Calculated properties

At the PBEsol level, RbZnSb (space group P-6m2) shows a unit cell volume of 97.57 Å³ and a number of formula units Z of 1.
According to HSEsol, BPH (space group Cm) has a unit cell volume (Z = 20) of 667.2 Å³ and a volume per atom of 11.12 Å³.
At the PET-MAD-S 1.6 (machine-learned potential) level, ordered Hf0.75Zr0.25N (space group R-3m) shows a unit cell volume (hexagonal axes) of 282.4 Å³ and a number of atoms in the cell of 24.
According to r²SCAN, Pt4Sn3SiS4 (space group P1) has a unit cell volume of 225.2 Å³ and a number of atoms in the cell of 12.
According to PET-MAD-S 1.6 (machine-learned potential), CsTlCu2Br3Cl (space group P1) has a unit cell volume (8 atoms) of 271.4 Å³ and a volume per atom of 33.93 Å³.
According to PBEsol, palladium(II) selenide (space group P63/mmc) has a unit cell volume of 71.35 Å³ and a number of formula units Z of 2.
At the PET-OMat-S (machine-learned potential) level, hafnium monosilicide (space group P63/mmc) shows a unit cell volume (4 atoms) of 80.36 Å³.
According to r²SCAN+rVV10, AgZnPSe4 (space group I-4) has a unit cell volume of 349.3 Å³ and a number of formula units Z of 2.
At the r²SCAN+rVV10 level, Ba2MnS3 (space group Cmcm) shows a unit cell volume of 700.6 Å³ and a number of atoms in the cell of 24.
According to SOGGA, YAlCO (space group R-3m) has a unit cell volume (hexagonal axes, Z = 6) of 314.7 Å³.
At the r²SCAN+rVV10 level, LiAcTe2 (space group Fm-3m) shows a unit cell volume of 492.3 Å³ and a number of formula units Z of 4.
According to HSE06, Sr2LaSbO6 (space group P21/c) has a unit cell volume (20 atoms) of 300.0 Å³ and a volume per atom of 15.00 Å³.
According to PBEsol, AgPb3 (space group I4/mmm) has a unit cell volume (8 atoms) of 212.8 Å³.
At the PBEsol level, PtCrO2 (space group C2/m) shows a unit cell volume of 85.99 Å³ and a number of formula units Z of 2.
According to HSE06, AuSi (space group Immm) has a unit cell volume of 146.0 Å³ and a number of atoms in the cell of 8.
At the LDA level, P2SSe2 (space group R-3m) shows a unit cell volume (hexagonal axes, 15 atoms) of 288.5 Å³.
According to r²SCAN, CaMg4Cu2 (space group Cmmm) has a unit cell volume of 295.0 Å³ and a number of formula units Z of 2.
At the PBE level, CrMoN2 (space group P63/mmc) (remark: doubtful) shows a unit cell volume of 72.78 Å³ and a number of atoms in the cell of 8.
At the PBEsol level, RhAl3 (space group P63/mmc) shows a unit cell volume (8 atoms) of 121.0 Å³.
According to PET-OMAD-S (machine-learned potential), TaW3 (space group Fm-3m) has a unit cell volume of 257.5 Å³ and a number of atoms in the cell of 16.
According to PBEsol, TiTa2NbN4 (space group P2/m) has a unit cell volume (Z = 1) of 81.73 Å³.
At the SevenNet-l3i5 (machine-learned potential) level, Ca6Tl2O (space group Fm-3m) shows a unit cell volume of 1020 Å³ and a number of atoms in the cell of 36.
According to HSE12s, Sr3SnS (space group Pm-3m) has a unit cell volume of 179.4 Å³ and a number of formula units Z of 1.
At the MACE-MPA-0 (machine-learned potential) level, Zr2MnIr2NiAl2 (space group P-4m2) shows a unit cell volume of 124.6 Å³ and a number of atoms in the cell of 8.
According to PET-OMat-S (machine-learned potential), W2SO5 (space group P4mm) has a unit cell volume of 156.6 Å³ and a number of formula units Z of 1.
According to PBEsol, Ba3Y2MoO9 (space group P-3m1) has a unit cell volume of 228.1 Å³ and a number of atoms in the cell of 15.
According to r²SCAN, NaSrHgBi (space group F-43m) has a unit cell volume of 491.6 Å³ and a number of atoms in the cell of 16.
According to r²SCAN+rVV10, NaSnO(AsO4) (space group C2/c) has a unit cell volume of 401.9 Å³ and a number of atoms in the cell of 32.
According to r²SCAN+D3(BJ), C5H13Cl3N2Zn (space group P21) has a unit cell volume of 512.1 Å³ and a number of atoms in the cell of 48.
At the r²SCAN level, Lu2Rh3Cd (space group P-3m1) shows a unit cell volume of 105.4 Å³ and a number of atoms in the cell of 6.
At the MACE-MPA-0 (machine-learned potential) level, MgZn2O3 (space group Cc) shows a unit cell volume of 295.1 Å³, a number of formula units Z of 4 and a volume per atom of 12.30 Å³.
According to r²SCAN, magnesium hexafluorostannate (space group Fm-3m) has a unit cell volume (32 atoms) of 488.9 Å³ and a volume per atom of 15.28 Å³.